Calculated properties

Task: estimate the PBEsol+U result for SnTa3P6O24 (space group R3, rhombohedral).
Answer: wavenumber ν̃ of the most intense IR line 939 cm^-1, IIR of the strongest band 13432 km/mol, IR intensity summed over all modes 44587 km/mol and maximum polar-mode LO frequency ωLO 1221 cm^-1

Task: estimate the r2SCAN+rVV10 and r2SCAN result for SrBr2·6H2O (space group P321, trigonal).
Answer: wavenumber ν̃ of the most intense IR line 3524 cm^-1, IIR of the strongest band 5646 km/mol, IR intensity summed over all modes 16882 km/mol and maximum polar-mode LO frequency ωLO 3666 cm^-1

Q: What does r²SCAN give for ZnSrB2O5 (space group C2, monoclinic)?
A: The wavenumber ν̃ of the most intense IR line is 1364 cm^-1, the IIR of the strongest band is 2116 km/mol, the IR intensity summed over all modes is 6322 km/mol and the maximum polar-mode LO frequency ωLO is 1494 cm^-1.

Task: estimate the r2SCAN+U and HSE06 result for FeCo2GeO6 (space group R3, rhombohedral).
Answer: wavenumber ν̃ of the most intense IR line 530 cm^-1, IIR of the strongest band 2805 km/mol, IR intensity summed over all modes 7223 km/mol and maximum polar-mode LO frequency ωLO 715 cm^-1